Computed values

MACE-MPA-0 (machine-learned potential) predicts that La2Cu2SO3 [R-3m] has a conventional cell volume (hexagonal axes) of 1031 Å³ and a number of formula units Z of 6.